DFT results

- Sn2GeF8 (C2/m, no. 12): r²SCAN+rVV10 conduction-band effective mass along b 0.48 m_0, conduction-band effective mass at 6° from [10−1] 0.89 m_0, conduction-band effective mass at 26° from [101] 2.3 m_0
- MoRu3Si2 (P4/mmm, no. 123), (101) slab, t_film = 11.0 Å: hybrid DFT (HSE06) electron work function 4.3 eV
- Sb4S3SeTe2 (Cm, no. 8), Si incorporated on the Sb sublattice (Si_Sb) (next to 6 Te), site fraction 1/12: rVV10 lattice constant a 7.156 Å, b 4.075 Å, c 19.41 Å, average distance from the dopant site to its 6 nearest neighbors 2.961 Å, ΔV_atom/V_atom -1.027 %
- Ca2Ge7O16 (P-4b2, no. 117), absolute temperature 300 K: DFT (r2SCAN) cubic anharmonic force as a percentage of the harmonic force at classical thermal displacements 13, percentage contribution of four-phonon processes to the scattering of heat-carrying phonons 16, 100 × κ_C/(κ_P + κ_C) 24
- NaAgF2 (R-3m, no. 166): DFT (r2SCAN) density 4.687 g/cm^3, ⟨d_NN⟩ 2.098 Å, lattice constant a 3.241 Å, c 19.73 Å, mean distance d_avg of the 6 nearest atoms from the Na site 2.245 Å
- TaSe2 (R-3m): r²SCAN+rVV10 formation energy from the elements -0.9 eV/atom
- disilicon dinitride oxide (Cmc2_1, no. 36), Al incorporated on the Si sublattice neighboring F incorporated on the O sublattice (Al_Si–F_O): hybrid DFT (HSE06) (remark: the host may rearrange around F_O(0)) pairing energy (neutral defects, energy released on pairing) 5.30 eV
- RbK2PdF5 (P4/mbm), holes: r²SCAN with spin–orbit coupling (remark: The holes are so heavy that they may hop rather than move in bands, which the calculation assumes) thermoelectric power at 600 K and a carrier density of 1e+18 cm⁻³ 841 uV/K, thermoelectric power at 600 K and a carrier density of 1e+19 cm⁻³ 642 uV/K, thermoelectric power at 600 K and a carrier density of 1e+20 cm⁻³ 444 uV/K, thermoelectric power at 600 K and a carrier density of 1e+21 cm⁻³ 242 uV/K
- SrBi2SnO6 (R3, no. 146), at 4 GPa: DFT-PBEsol volume per atom 15 Å³/atom
- C3H9AsN6O4 (P-1, no. 2): r²SCAN+rVV10 shifted to the HSE06 gap lowest photon energy with direct absorption coefficient α_dir ≥ 1 μm⁻¹ 5.91 eV, computed absorption onset relative to the band gap 0.26 eV, lowest photon energy with direct absorption coefficient α_dir ≥ 10 μm⁻¹ 5.96 eV, direct absorption coefficient at 589 nm 0.00 per μm, ideal solar conversion efficiency of a 0.5 micron thick PV cell without phonon-assisted absorption 0.0 %
- AgAl3As2Te2 (P-4m2), As on Te's site: hybrid DFT (HSE06) transition level ε(0/-1) measured from the VBM 0.75 eV, transition level ε(0/-1) measured down from the CBM 0.78 eV
- BaPbNiF6 (P3, no. 143): hybrid DFT (HSE06) size of the largest magnetic moment inside any nickel atomic sphere 1.75 μB